DFT results

We ran HSE06 hybrid DFT on GaGeSe (space group P-3m1, trigonal) and found that its calculated VBM–CBM gap is 1.08 eV.
We ran HSE06 hybrid DFT on SnO(SO4) (space group Pnna) and found that its calculated VBM–CBM gap is 4.74 eV.